Within SG4, Pb2CGe (space group P-4m2) is found to have a conventional cell volume (8 atoms) of 195.0 Å³.
trigonal Sb4SeTe (space group P-3m1) was studied in GGA-PBE, where its conventional cell volume equals 369.5 Å³ and its number of atoms in the cell equals 12.
cubic FeRhTaTi (space group F-43m) was studied in GGA-PBEsol, where its conventional cell volume (Z = 4) equals 229.1 Å³.
Within GGA-PBEsol, monoclinic Co3Fe6GeSi2 (space group C2/m) (remark: doubtful: it relaxed to a cell whose proportions differ from the given one's by over 8%) is found to have a conventional cell volume of 261.8 Å³ and a number of atoms in the cell of 24.
Within GGA-PBEsol, orthorhombic HfO3Pb (space group Amm2) is found to have a conventional cell volume of 140.6 Å³, a number of formula units Z of 2 and a volume per atom of 14.06 Å³.
Within r2SCAN+SOC, tetragonal Br2Cs2F4Ge (space group I4/mmm) is found to have a conventional cell volume (18 atoms) of 520.5 Å³.
Within HSE, MnTcO3 (space group R-3) is found to have a conventional cell volume (hexagonal axes, 30 atoms) of 338.4 Å³.
orthorhombic S (space group C2221) was studied in r2SCAN+D3(BJ) (remark: doubtful: it relaxed to a cell whose proportions differ from the given one's by over 8%), where its conventional cell volume equals 196.0 Å³, its number of atoms in the cell equals 8 and its volume per atom equals 24.51 Å³.
tetragonal O9Ta7V2 (space group P4/mmm) was studied in GGA-PBE, where its conventional cell volume (Z = 1) equals 219.4 Å³.
Within vdW-DF2, Mg2PdNi (space group P4/mmm) (remark: doubtful: it relaxed to a cell whose proportions differ from the given one's by over 8%) is found to have a conventional cell volume (4 atoms) of 63.89 Å³.
Within LDA, perite (BiClO2Pb) is found to have a conventional cell volume (Z = 4) of 367.9 Å³ and a volume per atom of 18.39 Å³.
monoclinic BaISe (space group C2/m) was studied in r²SCAN, where its conventional cell volume equals 478.1 Å³ and its number of formula units Z equals 4.
CaZnIn4 (space group Cmcm) was studied in GGA-PBEsol, where its conventional cell volume (Z = 4) equals 574.9 Å³.
trigonal Au2CaLaPb2 (space group P-3m1) was studied in r²SCAN, where its conventional cell volume equals 157.4 Å³ and its number of atoms in the cell equals 6.
LaGaO3 (space group P63/mmc) was studied in LDA, where its conventional cell volume (Z = 2) equals 138.2 Å³ and its volume per atom equals 13.82 Å³.
Within HSE12, monoclinic O5Pb2W (space group C2/c) is found to have a conventional cell volume (Z = 4) of 481.2 Å³.